DFT results

BiMg4 (I4/m, No. 87); r2SCAN; calculated fundamental gap including spin–orbit effects: 0.00 eV
In14Cd9GeS32 (R3m, No. 160); HSE06; calculated fundamental gap including spin–orbit effects: 0.77 eV
GaP (P42/mnm, No. 136), temperature: 300, bands: hse06, carriers: holes, doping: 19; derived from HSE06 and from r2SCAN's bands fitted to HSE06's (with spin-orbit coupling); calculated fundamental gap including spin–orbit effects: 1.83 eV [measured: GaP (sphalerite, F-43m): band gap 2.35 eV (298 K)]
SnSc6Ge2Se3 (C2/m, No. 12); r2SCAN; calculated fundamental gap including spin–orbit effects: 0.00 eV
CuHfGeAs (P4/nmm, No. 129); r2SCAN; calculated fundamental gap including spin–orbit effects: 0.00 eV
NiHfSb (P-6m2, No. 187); r2SCAN; calculated fundamental gap including spin–orbit effects: 0.00 eV
Sn4Bi2Se7 (C2/m, No. 12); HSE06; calculated fundamental gap including spin–orbit effects: 0.00 eV
PtCaGe (P21/c, No. 14); r2SCAN; calculated fundamental gap including spin–orbit effects: 0.00 eV